r2SCAN meta-GGA predicts that tetragonal AgBiCu₂F₈ (space group I422) has a ΔE_hull of 1 meV/atom, an E_coh per atom of 3.65 eV per atom, a crystal density of 6.14 g cm⁻³ and a formation energy with SOC of -1.936 eV per atom. r²SCAN+rVV10 predicts that rhombohedral Rb₆ZnBr₈ (space group R3̄) has a ΔE_hull of 70 meV/atom, an E_coh per atom of 2.99 eV per atom and a crystal density of 3.79 g cm⁻³. r²SCAN+rVV10 gives tetragonal LiAg₂VSe₄ (space group I4̄2m) a ΔE_hull of 73 meV/atom, an E_coh per atom of 3.53 eV per atom and a crystal density of 5.00 g cm⁻³. r²SCAN+rVV10 gives monoclinic C₁₈H₁₅N₃O (space group P2₁) a ΔE_hull of 279 meV/atom, an E_coh per atom of 5.13 eV per atom and a crystal density of 1.38 g cm⁻³. r2SCAN meta-GGA predicts that dehydrated K-natrolite (K₂Al₂Si₃O₁₀) has a ΔE_hull of 23 meV/atom, an E_coh per atom of 6.03 eV per atom and a crystal density of 2.51 g cm⁻³. r²SCAN+rVV10 gives orthorhombic KLaPaS₄ (space group Imma) a ΔE_hull of 123 meV/atom, an E_coh per atom of 5.48 eV per atom, a crystal density of 4.02 g cm⁻³ and a formation energy with SOC of -2.000 eV per atom. r²SCAN+U+rVV10 predicts that C3H7NNiO7 (space group P212121) has a ΔE_hull of 217 meV/atom and a crystal density of 2.05 g cm⁻³. r²SCAN+U gives monoclinic Tl₂Cu₃CrF₁₂ (space group C2/m) a ΔE_hull of 47 meV/atom, a crystal density of 5.35 g cm⁻³ and a formation energy with SOC of -2.121 eV per atom. r²SCAN+U predicts that triclinic Cu₂NiTi₃(PO₄)₆ (space group P1) has a ΔE_hull of 41 meV/atom and a crystal density of 3.46 g cm⁻³. r²SCAN+U gives monoclinic AgCuMgF₆ (space group C2/c) a ΔE_hull of 38 meV/atom and a crystal density of 4.58 g cm⁻³. r²SCAN+rVV10 predicts that monoclinic Sr₅PbSe₆ (space group C2/m) has a ΔE_hull of 6 meV/atom, an E_coh per atom of 4.52 eV per atom, a crystal density of 5.12 g cm⁻³ and a formation energy with SOC of -2.076 eV per atom. r2SCAN meta-GGA predicts that monoclinic Ag₄AlF₇ (space group C2/m) has a ΔE_hull of 47 meV/atom, an E_coh per atom of 3.80 eV per atom and a crystal density of 5.87 g cm⁻³. r2SCAN meta-GGA predicts that orthorhombic CuMg₁₄AlO₁₆ (space group Pmmm) has a ΔE_hull of 55 meV/atom, an E_coh per atom of 5.24 eV per atom and a crystal density of 3.84 g cm⁻³. r2SCAN meta-GGA predicts that cubic ordered Na₀.₂₅Li₀.₇₅NbO₃ (space group Im3̄) has a ΔE_hull of 26 meV/atom, an E_coh per atom of 6.04 eV per atom and a crystal density of 4.67 g cm⁻³. r2SCAN meta-GGA predicts that rhombohedral Tl₆UO₁₂ (space group R3̄) has a ΔE_hull of 5 meV/atom, an E_coh per atom of 4.03 eV per atom, a crystal density of 10.18 g cm⁻³ and a formation energy with SOC of -1.277 eV per atom. r²SCAN+rVV10 predicts that Li3Tl3ZnBr8 (space group R-3m) has a ΔE_hull of 65 meV/atom, an E_coh per atom of 2.92 eV per atom, a crystal density of 5.33 g cm⁻³ and a formation energy with SOC of -1.190 eV per atom. r2SCAN meta-GGA gives triclinic NaPr₃Ge₄O₁₃ (space group P1̄) (remark: 4f levels left out) a ΔE_hull of 0.0 meV/atom and a crystal density of 5.55 g cm⁻³. r²SCAN+rVV10 predicts that monoclinic Tl₂BaPuBr₈ (space group P2/m) has a ΔE_hull of 81 meV/atom, an E_coh per atom of 3.44 eV per atom, a crystal density of 5.55 g cm⁻³ and a formation energy with SOC of -1.543 eV per atom. r²SCAN+rVV10 gives triclinic C₂₀H₁₄N₄ (space group P1̄) a ΔE_hull of 217 meV/atom, an E_coh per atom of 5.38 eV per atom and a crystal density of 1.42 g cm⁻³. r²SCAN+U gives tetragonal Cs₂KCu₂F₇ (space group I4/mmm) a ΔE_hull of 29 meV/atom and a crystal density of 4.77 g cm⁻³. r²SCAN+rVV10 gives monoclinic ordered GeI₁.₅Br₀.₅ (space group C2/m) a ΔE_hull of 11 meV/atom, an E_coh per atom of 2.69 eV per atom, a crystal density of 4.87 g cm⁻³ and a formation energy with SOC of -0.350 eV per atom. r²SCAN+rVV10 gives monoclinic Tl₂HfBr₄Cl₂ (space group C2/m) a ΔE_hull of 0.0 meV/atom, an E_coh per atom of 3.74 eV per atom, a crystal density of 6.05 g cm⁻³ and a formation energy with SOC of -1.476 eV per atom. r2SCAN meta-GGA predicts that orthorhombic Gd₃AlO₆ (space group Cmc2₁) has a ΔE_hull of 12 meV/atom, an E_coh per atom of 6.91 eV per atom and a crystal density of 7.24 g cm⁻³. r2SCAN meta-GGA gives monoclinic Eu₃V₂O₈ (space group C2) a ΔE_hull of 22 meV/atom, an E_coh per atom of 6.08 eV per atom and a crystal density of 6.43 g cm⁻³.